Simulation summary

DFT (PBEsol) gives NiCuAl3 (P3m1) a lowest optical phonon frequency at Γ (imaginary shown as negative) of 166.5 cm^-1, an ab-plane electron-phonon resistivity at 300 K of 4.491 μΩ·cm, a phonon-limited electrical resistivity ρ_c at 300 K of 6.093 μΩ·cm, a λ of 0.146 and a conduction-electron mean free path at 300 K of 30.52 nm.